DFT results

compound & symmetry & method & remark & result \\
\hline
Ag2InF5 & Cmcm & SevenNet-0+D3(BJ) (machine-learned potential) & - & conventional cell volume (32 atoms) 575.2 Å³ \\
Mo₂Al₂WC₅ & R3m & DFT-PBEsol & - & unit cell volume (hexagonal axes, Z = 3) 299.5 Å³ \\
Ti₂ZrHfN₄ & Cmme & DFT-PBE & - & conventional cell volume 347.3 Å³; number of formula units Z 4; volume per atom 10.85 Å³ \\
FeAlO₃ & Amm2 & DFT-r2SCAN & not the ground state; doubtful & unit cell volume (Z = 2) 107.7 Å³ \\
In₃CdBa & I-4m2 & DFT-HSE06 & - & unit cell volume 296.0 Å³; number of formula units Z 2; volume per atom 29.60 Å³ \\
chalcopyrite silver indium ditelluride & - & RPBE & - & volume of the conventional unit cell 587.2 Å³; number of atoms in the cell 16; volume per atom 36.70 Å³ \\
CoSb₂S₂O₄F₁₂ & P-1 & r²SCAN+U+rVV10 & - & unit cell volume (21 atoms) 306.0 Å³ \\
La4Sn2O & I4/mmm & DFT-PBEsol & - & unit cell volume (Z = 2) 400.2 Å³ \\
InMgSc₆ & P4/mmm & DFT-r2SCAN & - & conventional cell volume (8 atoms) 190.2 Å³ \\
TiAgSc₂N₄ & P-6m2 & revPBE & - & unit-cell volume (8 atoms) 108.0 Å³ \\
Be₃Ba₃As₂PH₃ & R3 & PET-OMAD-S (machine-learned potential) & - & cell volume (hexagonal axes) 630.3 Å³; number of atoms in the cell 36 \\
Sr₃OTe₂ & P-3m1 & DFT-r2SCAN & - & volume of the unit cell (Z = 1) 179.0 Å³ \\
Mn₂CaAs₂ & P-3m1 & SevenNet-l3i5 (machine-learned potential) & not the ground state & unit cell volume 96.98 Å³; number of formula units Z 1 \\
IrMn₃ & P6₃/mmc & DFT-PBE & - & cell volume V (Z = 2) 93.41 Å³ \\
half-Heusler FeTaSb & - & DFT-r2SCAN & - & unit cell volume 207.2 Å³; number of formula units Z 4; volume per atom 17.26 Å³ \\
KLi2BN2 & I4/mmm & DFT-PBE & - & cell volume 143.1 Å³; number of atoms in the cell 12 \\
BeMgCsClF₄ & R3m & DFT-HSE06 & - & unit cell volume (hexagonal axes, 24 atoms) 388.8 Å³ \\
NiCsI₃ & P6₃/mmc & DFT-PBEsol & - & cell volume (10 atoms) 337.2 Å³ \\
PbSi2 & P3m1 & SCAN & - & unit-cell volume (Z = 4) 308.9 Å³; volume per atom 25.74 Å³ \\
ScAsS & P3m1 & DFT-r2SCAN & - & volume of the conventional unit cell 321.0 Å³; number of atoms in the cell 15 \\
AuSc₂Ga & Fm-3m & DFT-PBEsol & - & conventional cell volume 300.2 Å³; number of atoms in the cell 16 \\
Co₂RhRu & P4/mmm & PET-OMat-S (machine-learned potential) & - & unit cell volume 49.16 Å³; number of formula units Z 1; volume per atom 12.29 Å³ \\
CaSn6Os2F6 & Fm-3m & DFT-r2SCAN & - & volume of the conventional unit cell (60 atoms) 1140 Å³ \\
Ga2TeSe & P-6m2 & rev-vdW-DF2 & - & unit cell volume 221.4 Å³; number of formula units Z 2 \\
Zn₃MgO₄ & Cm & rigid-ion Morse (force field) & - & volume of the unit cell 187.8 Å³; number of formula units Z 2 \\
SnGa₅Ba₅ & P-6m2 & DFT-r2SCAN & - & conventional cell volume (11 atoms) 344.7 Å³; volume per atom 31.33 Å³ \\
Cu₄KAsS₄ & P2₁ & r²SCANh & - & unit-cell volume (20 atoms) 389.4 Å³ \\
BeCd₂MgS₄ & Pm & DFT-PBEsol & - & conventional cell volume (8 atoms) 169.9 Å³; volume per atom 21.24 Å³ \\
ZnW₃V₂Ti₂ & P4/mmm & DFT (LDA) & - & unit-cell volume 114.9 Å³; number of formula units Z 1 \\
silicon(IV) oxide (SiO₂) & P2₁2₁2₁ & DFT-r2SCAN & - & unit cell volume (72 atoms) 1080 Å³ \\
Ga₂AgMn & P4/mmm & MACE-MPA-0 (machine-learned potential) & - & unit cell volume 61.46 Å³; number of formula units Z 1 \\
HfSSe & P3m1 & PBE+D3(BJ) & - & volume of the unit cell (3 atoms) 68.88 Å³ \\